DFT results

Sr2MgAg4Ga3 (P-4m2)
functional: DFT-r2SCAN
volume of the conventional unit cell: 224.0 Å³
number of atoms in the cell: 10
volume per atom: 22.40 Å³

Ga2InN3 (P3m1)
functional: PET-MAD-S 1.6+D3(BJ) (machine-learned potential)
volume of the conventional unit cell (Z = 2): 151.4 Å³

NbBi2LiO6 (P2_1/c)
functional: r2SCAN+D3(BJ)
volume of the conventional unit cell: 251.6 Å³
number of formula units Z: 2
volume per atom: 12.58 Å³

MoScB4 (P6/mmm)
functional: DFT-r2SCAN
volume of the conventional unit cell (Z = 1): 55.20 Å³

Cd4HgO5 (I4/m)
functional: DFT-r2SCAN
volume of the conventional unit cell: 266.0 Å³
number of formula units Z: 2

ZnCoMg (Imma)
functional: DFT-r2SCAN
volume of the conventional unit cell: 173.2 Å³
number of formula units Z: 4

Pb2AgYS4 (P2/m)
functional: DFT (LDA)
volume of the conventional unit cell (8 atoms): 178.9 Å³

InPb2SbO6 (P4/mmm)
functional: DFT (LDA)
volume of the conventional unit cell: 132.3 Å³
number of formula units Z: 1

alpha-GeTe (R3m)
functional: r2SCAN+rVV10, at 300 K with vibrations
volume of the conventional unit cell (hexagonal axes, Z = 3): 165.1 Å³
volume per atom: 27.51 Å³

CO2 (P6_222)
functional: MACE-MPA-0 (machine-learned potential)
volume of the conventional unit cell (9 atoms): 77.60 Å³

AuBaAs (Cmcm)
functional: r2SCAN+rVV10
volume of the conventional unit cell (Z = 4): 345.0 Å³
volume per atom: 28.75 Å³

VSnO4 (Cmmm)
functional: DFT-HSE06
volume of the conventional unit cell: 129.7 Å³
number of atoms in the cell: 12
volume per atom: 10.81 Å³